Calculated properties

amorphous Hf48Ti22La20Ba10 oxide by r²SCAN+rVV10 (remark: a learned potential made the glass; this method failed its lab check; its conductivities tend to be low) -> Allen-Feldman thermal conductivity at 300 K 0.705 W/(m K), thermal diffusivity at 300 K 0.308 mm²/s
melt-quenched amorphous Se0.58Te0.2Sb0.17Ge0.05 by r²SCAN+rVV10 (remark: a learned potential made the glass; this method failed its lab check; its conductivities tend to be low) -> Allen-Feldman thermal conductivity at 300 K 0.146 W/(m K), thermal diffusivity at 300 K 0.117 mm²/s
amorphous Ta71Ti23Ba6 oxide by r²SCAN+rVV10 (remark: a learned potential made the glass; this method failed its lab check; its conductivities tend to be low) -> Allen-Feldman thermal conductivity at 300 K 0.672 W/(m K), thermal diffusivity at 300 K 0.304 mm²/s
melt-quenched amorphous Al0.55Ti0.3Y0.15Ox by r²SCAN+rVV10 (remark: a learned potential made the glass; this method failed its lab check; its conductivities tend to be low) -> Allen-Feldman thermal conductivity at 300 K 1.20 W/(m K), thermal diffusivity at 300 K 0.479 mm²/s
melt-quenched amorphous Zr0.62Nb0.24Hf0.14Ox by r²SCAN+rVV10 (remark: a learned potential made the glass; this method failed its lab check; its conductivities tend to be low) -> Allen-Feldman thermal conductivity at 300 K 0.953 W/(m K), thermal diffusivity at 300 K 0.383 mm²/s
melt-quenched amorphous AlYOx (Al:Y = 63:37) by r²SCAN+rVV10 (remark: a learned potential made the glass; this method failed its lab check; its conductivities tend to be low) -> Allen-Feldman thermal conductivity at 300 K 1.04 W/(m K), thermal diffusivity at 300 K 0.437 mm²/s
amorphous Ta50Ti40Bi10 oxide by r²SCAN+rVV10 (remark: a learned potential made the glass; this method failed its lab check; its conductivities tend to be low) -> Allen-Feldman thermal conductivity at 300 K 0.761 W/(m K), thermal diffusivity at 300 K 0.323 mm²/s
melt-quenched amorphous Se0.53Ge0.31Sb0.16 by r²SCAN+rVV10 (remark: a learned potential made the glass; this method failed its lab check; its conductivities tend to be low) -> Allen-Feldman thermal conductivity at 300 K 0.182 W/(m K), thermal diffusivity at 300 K 0.130 mm²/s
melt-quenched amorphous Te0.52As0.3Ge0.18 by r²SCAN+rVV10 (remark: a learned potential made the glass; this method failed its lab check; its conductivities tend to be low) -> Allen-Feldman thermal conductivity at 300 K 0.128 W/(m K), thermal diffusivity at 300 K 0.104 mm²/s